Task: estimate the SevenNet-0+D3(BJ) (machine-learned potential) result for TiBaP$_2$O$_8$ in P$\bar{3}$m1, #164.
Answer: lowest optical-branch frequency at the BZ center (negative for an imaginary mode) -95.16 cm⁻¹

Task: estimate the DFT-PBEsol result for Zn$_2$GeTe$_4$ in I$\bar{4}$2m, #121 (-0.75% uniaxial strain along [100]).
Answer: lowest optical-branch frequency at the BZ center (negative for an imaginary mode) 53.10 cm⁻¹

Task: estimate the DFT-r2SCAN result for Na$_3$H$_2$F in Immm, #71.
Answer: lowest optical-branch frequency at the BZ center (negative for an imaginary mode) 151.7 cm⁻¹, mean clamped-ion dielectric constant 2.440 and polarization-averaged long-wavelength refractive index 1.562

Q: What does MACE-MPA-0 (machine-learned potential) give for Ga2PSb in R3m (-2.4% biaxial strain in the (0001) plane)?
A: The lowest optical-branch frequency at the BZ center (negative for an imaginary mode) is 37.20 cm⁻¹.

Task: estimate the DFT-HSE06 result for RuLaBa$_2$O$_6$ in R$\bar{3}$, #148 (-0.75% biaxial strain in the (0001) plane) (remark: not the ground state).
Answer: lowest optical-branch frequency at the BZ center (negative for an imaginary mode) -26.27 cm⁻¹

Task: estimate the DFT-PBEsol result for In$_3$BN$_4$ in P$\bar{4}$3m, #215.
Answer: lowest optical-branch frequency at the BZ center (negative for an imaginary mode) 121.2 cm⁻¹

Q: What does DFT-PBEsol give for Y$_2$Sc$_2$CSn$_2$ in I4/mmm, #139?
A: The lowest optical-branch frequency at the BZ center (negative for an imaginary mode) is 87.36 cm⁻¹.

Q: What does r2SCAN+D3(BJ) give for Sn$_3$Ti$_2$S$_7$Se$_3$ in P3m1, #156 (-1.5% uniaxial strain along [11-20])?
A: The lowest optical-branch frequency at the BZ center (negative for an imaginary mode) is 14.66 cm⁻¹.

Task: estimate the SevenNet-l3i5 (machine-learned potential) result for omega-tungsten diboride.
Answer: lowest optical-branch frequency at the BZ center (negative for an imaginary mode) 56.19 cm⁻¹

Task: estimate the MACE-MPA-0 (machine-learned potential) result for FeCoScGe$_2$ in I$\bar{4}$m2, #119 (-0.75% biaxial strain in the (001) plane).
Answer: lowest optical-branch frequency at the BZ center (negative for an imaginary mode) 105.5 cm⁻¹

Q: What does DFT-r2SCAN give for PdHf$_2$Mg$_2$ in I4/mmm, #139?
A: The lowest optical-branch frequency at the BZ center (negative for an imaginary mode) is 67.32 cm⁻¹.

Task: estimate the rigid-ion Morse (force field) result for Ba2SrZr3O9 in P3m1 (remark: doubtful).
Answer: lowest optical-branch frequency at the BZ center (negative for an imaginary mode) 81.10 cm⁻¹

Q: What does HSEsol give for CoMn in Pmma, #51 (+0.5% biaxial strain in the (001) plane)?
A: The lowest optical-branch frequency at the BZ center (negative for an imaginary mode) is 166.1 cm⁻¹.

Task: estimate the DFT-r2SCAN result for SnPbGe3Si3 in Pm (-2% biaxial strain in the (001) plane).
Answer: lowest optical-branch frequency at the BZ center (negative for an imaginary mode) 41.49 cm⁻¹

Task: estimate the PET-OMat-S (machine-learned potential) result for In$_5$Mg$_3$Ni$_4$ in P$\bar{4}$3m, #215 (on the lattice of Pt4Mg3In5).
Answer: lowest optical-branch frequency at the BZ center (negative for an imaginary mode) 64.39 cm⁻¹

Q: What does PET-OMat-S (machine-learned potential) give for GaInCu$_2$S$_4$ in I$\bar{4}$, #82?
A: The lowest optical-branch frequency at the BZ center (negative for an imaginary mode) is 68.70 cm⁻¹.

Q: What does DFT-r2SCAN give for Pb$_2$Hf in Cmcm, #63?
A: The lowest optical-branch frequency at the BZ center (negative for an imaginary mode) is 38.85 cm⁻¹.

Task: estimate the PBEsol+U result for NiSrF$_6$ in R$\bar{3}$, #148.
Answer: lowest optical-branch frequency at the BZ center (negative for an imaginary mode) 96.96 cm⁻¹, mean clamped-ion dielectric constant 2.814 and polarization-averaged long-wavelength refractive index 1.677

Task: estimate the DFT-PBEsol result for ordered Ga$_{0.8}$Al$_{0.2}$Sb in I$\bar{4}$, #82.
Answer: lowest optical-branch frequency at the BZ center (negative for an imaginary mode) 66.02 cm⁻¹

Task: estimate the DFT-PBEsol result for Cd$_2$MgPClI$_2$ in Pm, #6.
Answer: lowest optical-branch frequency at the BZ center (negative for an imaginary mode) 26.83 cm⁻¹, mean clamped-ion dielectric constant 5.016 and polarization-averaged long-wavelength refractive index 2.240

Q: What does HSE12s give for Hf3TiPd2 in P4mm?
A: The lowest optical-branch frequency at the BZ center (negative for an imaginary mode) is 56.14 cm⁻¹.

Task: estimate the r2SCAN+D3(BJ) result for thortveitite-type indium digermanate.
Answer: lowest optical-branch frequency at the BZ center (negative for an imaginary mode) -31.97 cm⁻¹, mean clamped-ion dielectric constant 3.573 and polarization-averaged long-wavelength refractive index 1.890

Q: What does DFT-PBEsol give for magnesium carbodiimide in R$\bar{3}$m, #166 (+2% uniaxial strain along [0001])?
A: The lowest optical-branch frequency at the BZ center (negative for an imaginary mode) is 248.5 cm⁻¹ and the lattice thermal conductivity perpendicular to the c axis at 300 K is 21.70 W/m·K.

Q: What does DFT-r2SCAN give for Mg$_3$VSe$_4$ in P$\bar{4}$3m, #215 (remark: doubtful: the run may have ended in a false, metastable or unconverged electronic or spin state)?
A: The lowest optical-branch frequency at the BZ center (negative for an imaginary mode) is -555.7 cm⁻¹.